DFT results

We ran hybrid DFT (HSE06) on monoclinic Cs2RbNbSe3Te (space group Cm, #8) and found that its enthalpy of mixing ΔH_mix from the R3m end members Rb3NbSe3Te and Cs3NbSe3Te is 0.117 meV atom⁻¹.